DFT results

Formula; Space group; Method; Result
LiNbCoAl; No. 216; SG4; "volume of the conventional unit cell 205.0 Å³; number of atoms in the cell 16"
HfTi3O8; Cm; MACE-MPA-0+D3(BJ) (machine-learned potential); "volume of the conventional unit cell 305.3 Å³; number of formula units Z 2; volume per atom 12.72 Å³"